Computed values

PBEsol+DMFT predicts that ScNiGe (P63mc) (on the lattice of ScNiSn) has a calculated energy band gap of 0.00 eV.
DFT-PBEsol gives monoclinic MnCo2Fe8 (C2/m) a calculated energy band gap of 0.00 eV.
DFT-HSE06 gives monoclinic RbAlBP2O8(OH) (P2_1/c) a calculated energy band gap of 7.24 eV.
DFT-HSE06 gives tetragonal Sm2Ti2O5S2 (I4/mmm) (remark: 4f levels left out) a calculated energy band gap of 1.97 eV. When it is measured, the band gap is 2.1 eV.
GW (G₀W₀@PBE) predicts that PbTi2O5 (Pmmn) (at 1.5 GPa) has a calculated energy band gap of 4.26 eV.
DFT-HSE06 predicts that orthorhombic Bi2HgPuO8 (Cmmm) has a calculated energy band gap of 0.00 eV.
DFT-HSE06 predicts that tetragonal BaY2Au2ZnSb4 (I-42d) has a calculated energy band gap of 0.17 eV.
r2SCANh predicts that tetragonal InO (I4/mmm) (-1% (001) biaxial strain) has a calculated energy band gap of 1.80 eV.